First-principles data

We ran r2SCAN on InB4O7 in Pmn21 and found that its lattice vibrational entropy at 50 K is 8 J/(mol K), its lattice vibrational entropy at 100 K is 29 J/(mol K), its lattice vibrational entropy at 200 K is 77 J/(mol K), its lattice vibrational entropy at 298 K is 128 J/(mol K), its lattice vibrational entropy at 600 K is 268 J/(mol K) and its lattice vibrational entropy at 1000 K is 401 J/(mol K).
We ran r2SCAN on Sc2(CN2)3 in R-3c and found that its lattice vibrational entropy at 50 K is 9 J/(mol K), its lattice vibrational entropy at 100 K is 38 J/(mol K), its lattice vibrational entropy at 200 K is 110 J/(mol K), its lattice vibrational entropy at 298 K is 173 J/(mol K), its lattice vibrational entropy at 600 K is 312 J/(mol K) and its lattice vibrational entropy at 1000 K is 433 J/(mol K).
When SrCa3Si2 in Pmc21 is calculated with r2SCAN, the lattice vibrational entropy at 50 K is 21.0 J/(mol K), the lattice vibrational entropy at 100 K is 69.6 J/(mol K), the lattice vibrational entropy at 200 K is 150.6 J/(mol K), the lattice vibrational entropy at 298 K is 205.2 J/(mol K), the lattice vibrational entropy at 600 K is 307.2 J/(mol K) and the lattice vibrational entropy at 1000 K is 382.8 J/(mol K).
We ran r2SCAN+rVV10 on Cs2Ge2S5 in C2/c and found that its lattice vibrational entropy at 50 K is 64.8 J/(mol K), its lattice vibrational entropy at 100 K is 143.1 J/(mol K), its lattice vibrational entropy at 200 K is 255.6 J/(mol K), its lattice vibrational entropy at 298 K is 333.9 J/(mol K), its lattice vibrational entropy at 600 K is 483.3 J/(mol K) and its lattice vibrational entropy at 1000 K is 595.8 J/(mol K).
When Cs2AgNbS4 in Fddd is calculated with r2SCAN+rVV10, the lattice vibrational entropy at 50 K is 69.6 J/(mol K), the lattice vibrational entropy at 100 K is 146.4 J/(mol K), the lattice vibrational entropy at 200 K is 252.0 J/(mol K), the lattice vibrational entropy at 298 K is 323.2 J/(mol K), the lattice vibrational entropy at 600 K is 456.8 J/(mol K) and the lattice vibrational entropy at 1000 K is 557.6 J/(mol K).
We ran r2SCAN+rVV10 on HfTiS4 in C2/m and found that its lattice vibrational entropy at 50 K is 18.0 J/(mol K), its lattice vibrational entropy at 100 K is 51.6 J/(mol K), its lattice vibrational entropy at 200 K is 118.8 J/(mol K), its lattice vibrational entropy at 298 K is 169.8 J/(mol K), its lattice vibrational entropy at 600 K is 268.2 J/(mol K) and its lattice vibrational entropy at 1000 K is 343.2 J/(mol K).
When Sr4AlTaO8 in Cmmm is calculated with r2SCAN, the lattice vibrational entropy at 50 K is 20 J/(mol K), the lattice vibrational entropy at 100 K is 81 J/(mol K), the lattice vibrational entropy at 200 K is 207 J/(mol K), the lattice vibrational entropy at 298 K is 309 J/(mol K), the lattice vibrational entropy at 600 K is 525 J/(mol K) and the lattice vibrational entropy at 1000 K is 697 J/(mol K).
When Cd2GeSiP4 in I-4 is calculated with r2SCAN, the lattice vibrational entropy at 50 K is 27.2 J/(mol K), the lattice vibrational entropy at 100 K is 74.4 J/(mol K), the lattice vibrational entropy at 200 K is 160.0 J/(mol K), the lattice vibrational entropy at 298 K is 224.8 J/(mol K), the lattice vibrational entropy at 600 K is 354.4 J/(mol K) and the lattice vibrational entropy at 1000 K is 453.6 J/(mol K).